Calculated properties

MoO₁₂P₄ in P-1, triclinic / HSE06 / max abs(m) in Mo atomic spheres 1.10 Bohr magnetons
CoMgO₇P₂ in P-1, triclinic / HSE06 / max abs(m) in Co atomic spheres 2.58 Bohr magnetons
BCeO₅Si in P3₁, trigonal / HSE06 / max abs(m) in Ce atomic spheres 0.95 Bohr magnetons
Ag₃Cl₇V in Cm, monoclinic / HSE06 / max abs(m) in V atomic spheres 0.99 Bohr magnetons
Cu₄O₁₇P₄SrTi in P42₁2, tetragonal / HSE06 / max abs(m) in Cu atomic spheres 0.77 Bohr magnetons
Ba₂InS₅Zr in Cmc2₁, orthorhombic / HSE06 / max abs(m) in Zr atomic spheres 0.39 Bohr magnetons
MnN₅Sr₅ in C2/m, monoclinic / HSE06 / max abs(m) in Mn atomic spheres 0.95 Bohr magnetons
MoBr3Cl in C2/m / HSE06 / max abs(m) in Mo atomic spheres 1.58 Bohr magnetons